Calculated properties

DFT-r2SCAN run on BaMgPdSn2 (P4/nmm) finished: calculated band gap = 0.00 eV
DFT-PBEsol run on RbIBr2 (R-3m) finished: calculated band gap = 1.94 eV
mBJ run on CsKRb2Li4Te4 (I4mm), +1.5% biaxial strain in the (001) plane finished: calculated band gap = 3.68 eV
r2SCAN+D3(BJ) run on AsCl5 (P2_1/c) finished: calculated band gap = 1.48 eV
rMS-RPBEl run on C4H7N3Te2 (P2_1/c) (remark: doubtful: the cells may differ in a second way, such as a distortion that only some of them made, so their differences needn't come from the stated change) finished: calculated band gap = 0.82 eV
DD-RSH-CAM run on TiSiC2 (R3m) finished: calculated band gap = 2.00 eV
DFT-r2SCAN run on VO2F (P31) finished: calculated band gap = 2.42 eV
DFT-HSE06 run on CdSe (P4_2/mnm) finished: calculated band gap = 1.69 eV; vs expt.: CdSe (hexagonal (α)): band gap = 1.7 eV (direct)
PBEsol+DMFT run on CrGa (P21), on the lattice of CrSn finished: calculated band gap = 0.00 eV
r2SCAN+rVV10 run on AgBi2SnSe4 (P2/m) finished: calculated band gap = 0.00 eV
DFT-HSE06 run on Ag5H2F12 (P2_1/c) finished: calculated band gap = 2.54 eV
HISS run on Cu2CdSiS3Se (Cm), (010) surface, 3.9 Å film finished: calculated band gap = 3.19 eV